Crystal & Symmetry & Theory & p-type doping limit above the VBM [eV] \\
\hline
Ga8SbAs7 & R3m & the study of doping limits (r2SCAN, against HSE06's band edges) & -1.09 \\